Task: estimate the Boltzmann equation in r²SCAN result for Rb5AlO4 in P21/c (temperature: 300).
Answer: average lattice thermal conductivity at 300 K from the Boltzmann transport equation with r2SCAN 0.64 W/m·K, lowest directional κ_L at 300 K (r2SCAN, phonon BTE) 0.58 W/m·K, highest-to-lowest directional ratio of lattice thermal conductivity κ_l at 300 K obtained by solving the BTE with r2SCAN force constants 1.19, average frequency-normalised phonon broadening at 300 K at the r2SCAN level 5.5 % and off-diagonal share of κ_lat at 300 K with the r2SCAN meta-GGA 43 %

Task: estimate the Boltzmann equation in r²SCAN result for orthorhombic BeAl2GeN4 in Pmn2_1, no. 31 (temperature: 300).
Answer: average lattice thermal conductivity at 300 K from the Boltzmann transport equation with r2SCAN 77.61 W/m·K, lattice thermal conductivity along the least conductive direction at 300 K (r2SCAN) 75.6 W/m·K, highest-to-lowest directional ratio of lattice thermal conductivity κ_l at 300 K obtained by solving the BTE with r2SCAN force constants 1.05, mean fractional phonon linewidth at T = 300 K from r²SCAN Boltzmann transport calculations 0.26 % and relative coherence contribution to the lattice thermal conductivity at 300 K (BTE, r2SCAN) 0.23 %

Q: What does Boltzmann equation in r²SCAN give for orthorhombic PtTiO4 in Pnma, no. 62 (temperature: 300)?
A: The average lattice thermal conductivity at 300 K from the Boltzmann transport equation with r2SCAN is 10.16 W/m·K, the lattice thermal conductivity along the least conductive direction at 300 K (r2SCAN) is 1.74 W/m·K, the maximum-to-minimum directional phonon thermal conductivity ratio at 300 K from the r²SCAN functional is 12.4, the average frequency-normalised phonon broadening at 300 K at the r2SCAN level is 4.4 % and the relative coherence contribution to the lattice thermal conductivity at 300 K (BTE, r2SCAN) is 5.00 %.

Q: What does Boltzmann equation in r²SCAN+rVV10 give for orthorhombic PdPS in Pbcn, no. 60 (temperature: 300)?
A: The average lattice thermal conductivity at 300 K from the Boltzmann transport equation with r2SCAN is 22.96 W/m·K, the minimum over directions of the lattice thermal conductivity (LTC) at 300 K using r²SCAN with a dispersion correction is 3.64 W/m·K, the highest-to-lowest directional ratio of lattice thermal conductivity κ_l at 300 K obtained by solving the BTE with r2SCAN force constants is 9.71, the mean relative phonon linewidth at 300 K (dispersion-corrected r2SCAN) is 0.6 % and the relative coherence contribution to the lattice thermal conductivity at 300 K (BTE, r2SCAN) is 0.33 %.

Task: estimate the Boltzmann equation in r²SCAN result for orthorhombic Be2GeSiN4 in Pmn2_1, no. 31 (temperature: 300).
Answer: average lattice thermal conductivity at 300 K from the Boltzmann transport equation with r2SCAN 80.70 W/m·K, lattice thermal conductivity along the least conductive direction at 300 K (r2SCAN) 68.9 W/m·K, highest-to-lowest directional ratio of lattice thermal conductivity κ_l at 300 K obtained by solving the BTE with r2SCAN force constants 1.32, mean fractional phonon linewidth at T = 300 K from r²SCAN Boltzmann transport calculations 0.20 % and relative coherence contribution to the lattice thermal conductivity at 300 K (BTE, r2SCAN) 0.25 %

Q: What does Boltzmann equation in r²SCAN+rVV10 give for triclinic OsMo2Te4 in P-1, no. 2 (temperature: 300)?
A: The average lattice thermal conductivity at 300 K from the Boltzmann transport equation with r2SCAN is 7.47 W/m·K, the lowest directional κ_L at 300 K (r2SCAN, phonon BTE) is 7.01 W/m·K, the highest-to-lowest directional ratio of lattice thermal conductivity κ_l at 300 K obtained by solving the BTE with r2SCAN force constants is 1.13, the mean fractional phonon linewidth at T = 300 K from r²SCAN Boltzmann transport calculations is 0.63 % and the relative coherence contribution to the lattice thermal conductivity at 300 K (BTE, r2SCAN) is 0.62 %.

Q: What does Boltzmann equation in r²SCAN give for trigonal NaTi3W2Fe2Co3As6 in P3m1, no. 156 (temperature: 300)?
A: The average lattice thermal conductivity at 300 K from the Boltzmann transport equation with r2SCAN is 8.04 W/m·K, the lattice thermal conductivity along the least conductive direction at 300 K (r2SCAN) is 1.00 W/m·K, the maximum-to-minimum directional phonon thermal conductivity ratio at 300 K from the r²SCAN functional is 11.6, the average frequency-normalised phonon broadening at 300 K at the r2SCAN level is 0.6 % and the relative coherence contribution to the lattice thermal conductivity at 300 K (BTE, r2SCAN) is 2.05 %.

Q: What does Boltzmann equation in r²SCAN give for monoclinic ZnSiAsP in Cc, no. 9 (temperature: 300)?
A: The average lattice thermal conductivity at 300 K from the Boltzmann transport equation with r2SCAN is 23.25 W/m·K, the lattice thermal conductivity along the least conductive direction at 300 K (r2SCAN) is 21.72 W/m·K, the highest-to-lowest directional ratio of lattice thermal conductivity κ_l at 300 K obtained by solving the BTE with r2SCAN force constants is 1.13, the mean fractional phonon linewidth at T = 300 K from r²SCAN Boltzmann transport calculations is 0.71 % and the relative coherence contribution to the lattice thermal conductivity at 300 K (BTE, r2SCAN) is 0.28 %.

Task: estimate the Boltzmann equation in r²SCAN+rVV10 result for cubic CsAgSiTe3 in P2_13, no. 198 (temperature: 300).
Answer: average lattice thermal conductivity at 300 K from the Boltzmann transport equation with r2SCAN 0.20 W/m·K, lowest directional κ_L at 300 K (r2SCAN, phonon BTE) 0.20 W/m·K, highest-to-lowest directional ratio of lattice thermal conductivity κ_l at 300 K obtained by solving the BTE with r2SCAN force constants 1.00, mean relative phonon linewidth at 300 K (dispersion-corrected r2SCAN) 4.7 % and relative coherence contribution to the lattice thermal conductivity at 300 K (dispersion-corrected r2SCAN) 60 %

Q: What does Boltzmann equation in r²SCAN give for rhombohedral MgPtO3 in R-3, no. 148 (temperature: 300)?
A: The average lattice thermal conductivity at 300 K from the Boltzmann transport equation with r2SCAN is 21.13 W/m·K, the lowest directional κ_L at 300 K (r2SCAN, phonon BTE) is 13.74 W/m·K, the highest-to-lowest directional ratio of lattice thermal conductivity κ_l at 300 K obtained by solving the BTE with r2SCAN force constants is 1.81, the mean fractional phonon linewidth at T = 300 K from r²SCAN Boltzmann transport calculations is 0.84 % and the relative coherence contribution to the lattice thermal conductivity at 300 K (BTE, r2SCAN) is 0.98 %.

Q: What does Boltzmann equation in r²SCAN give for cubic Si3(BO3)4 in I-43d, no. 220 (temperature: 300)?
A: The average lattice thermal conductivity at 300 K from the Boltzmann transport equation with r2SCAN is 1.21 W/m·K, the lattice thermal conductivity along the least conductive direction at 300 K (r2SCAN) is 1.20 W/m·K, the highest-to-lowest directional ratio of lattice thermal conductivity κ_l at 300 K obtained by solving the BTE with r2SCAN force constants is 1.00, the mean fractional phonon linewidth at T = 300 K from r²SCAN Boltzmann transport calculations is 6.10 % and the relative coherence contribution to the lattice thermal conductivity at 300 K (BTE, r2SCAN) is 49.90 %.